Computed values

LiSrUBr$_6$ (P-31c); r²SCAN+U shifted to the HSE06 gap; refractive index in the long-wavelength limit 1.81; ion-clamped dielectric constant 3.29; refractive index at 589 nm 1.86; zero-frequency electronic birefringence Δn(0) 0.017; optical birefringence at 589 nm 0.018; Abbe coefficient 21
C22H10F6 (P21/c); r²SCAN+rVV10 shifted to the HSE06 gap; refractive index in the long-wavelength limit 1.93; ion-clamped dielectric constant 3.71; refractive index at 589 nm 2.07; zero-frequency electronic birefringence Δn(0) 0.737; optical birefringence at 589 nm 0.990; direct absorption edge (α = 1 μm⁻¹) 3.11 eV
BiGaRh$_2$S$_6$ (P2$_1$/m); r²SCAN shifted to the HSE06 gap; refractive index in the long-wavelength limit 3.31; ion-clamped dielectric constant 11.0; refractive index at 589 nm 4.32; zero-frequency electronic birefringence Δn(0) 0.319; optical birefringence at 589 nm 0.598; direct absorption edge (α = 1 μm⁻¹) 1.99 eV
CaLaCuSe$_3$ (Pnma); r²SCAN+rVV10 shifted to the HSE06 gap; refractive index in the long-wavelength limit 2.75; ion-clamped dielectric constant 7.55; refractive index at 589 nm 3.20; zero-frequency electronic birefringence Δn(0) 0.049; optical birefringence at 589 nm 0.228; direct absorption edge (α = 1 μm⁻¹) 1.96 eV
Sr$_2$AcBiO$_6$ (P2$_1$/c); r²SCAN shifted to the HSE06 gap; refractive index in the long-wavelength limit 1.99; ion-clamped dielectric constant 3.95; refractive index at 589 nm 2.05; zero-frequency electronic birefringence Δn(0) 0.030; optical birefringence at 589 nm 0.034; Abbe coefficient 22
InSnO$_2$F (P4mm); r²SCAN+rVV10 shifted to the HSE06 gap; refractive index in the long-wavelength limit 2.09; ion-clamped dielectric constant 4.36; refractive index at 589 nm 2.18; zero-frequency electronic birefringence Δn(0) 0.026; optical birefringence at 589 nm 0.001; Abbe coefficient 14
2H-CuScO2 (P63/mmc); r²SCAN shifted to the HSE06 gap; refractive index in the long-wavelength limit 2.19; ion-clamped dielectric constant 4.81; refractive index at 589 nm 2.30; zero-frequency electronic birefringence Δn(0) 0.158; optical birefringence at 589 nm 0.202; Abbe coefficient 15
CsCaMnCl$_5$ (C2/c); r²SCAN+U+rVV10 shifted to the HSE06 gap; refractive index in the long-wavelength limit 1.63; ion-clamped dielectric constant 2.66; refractive index at 589 nm 1.65; zero-frequency electronic birefringence Δn(0) 0.019; optical birefringence at 589 nm 0.021; Abbe coefficient 44
Pm$_2$MgTiO$_6$ (P2$_1$/c); r²SCAN shifted to the HSE06 gap; refractive index in the long-wavelength limit 2.08; ion-clamped dielectric constant 4.32; refractive index at 589 nm 2.12; zero-frequency electronic birefringence Δn(0) 0.037; optical birefringence at 589 nm 0.040; Abbe coefficient 34
RbTl2Zn2F7 (I4/mmm); r²SCAN shifted to the HSE06 gap; refractive index in the long-wavelength limit 1.74; ion-clamped dielectric constant 3.04; refractive index at 589 nm 1.77; zero-frequency electronic birefringence Δn(0) 0.009; optical birefringence at 589 nm 0.011; Abbe coefficient 33
Cd3O2Cl2 (P21/c); r²SCAN shifted to the HSE06 gap; refractive index in the long-wavelength limit 1.98; ion-clamped dielectric constant 3.92; refractive index at 589 nm 2.04; zero-frequency electronic birefringence Δn(0) 0.046; optical birefringence at 589 nm 0.037; Abbe coefficient 19
Bi24O33(AsO4)2 (P222); r²SCAN shifted to the HSE06 gap; refractive index in the long-wavelength limit 2.30; ion-clamped dielectric constant 5.30; refractive index at 589 nm 2.40; zero-frequency electronic birefringence Δn(0) 0.035; optical birefringence at 589 nm 0.046; Abbe coefficient 18
C$_{17}$H$_{18}$N$_2$S$_2$ (P-1); r²SCAN+rVV10 shifted to the HSE06 gap; refractive index in the long-wavelength limit 1.83; ion-clamped dielectric constant 3.33; refractive index at 589 nm 1.88; zero-frequency electronic birefringence Δn(0) 0.295; optical birefringence at 589 nm 0.350; Abbe coefficient 19
Sc$_3$CrO$_6$ (R-3); r²SCAN+U shifted to the HSE06 gap; refractive index in the long-wavelength limit 2.00; ion-clamped dielectric constant 4.02; refractive index at 589 nm 2.04; zero-frequency electronic birefringence Δn(0) 0.011; optical birefringence at 589 nm 0.011; Abbe coefficient 40
Fe$_2$VBr$_8$ (C2/m); r²SCAN+U+rVV10 shifted to the HSE06 gap; refractive index in the long-wavelength limit 2.09; ion-clamped dielectric constant 4.36; refractive index at 589 nm 2.44; zero-frequency electronic birefringence Δn(0) 0.270; optical birefringence at 589 nm 0.747; direct absorption edge (α = 1 μm⁻¹) 2.27 eV
nitric acid monohydrate (Pna2$_1$); r²SCAN+rVV10 shifted to the HSE06 gap; refractive index in the long-wavelength limit 1.59; ion-clamped dielectric constant 2.53; refractive index at 589 nm 1.61; zero-frequency electronic birefringence Δn(0) 0.241; optical birefringence at 589 nm 0.255; Abbe coefficient 45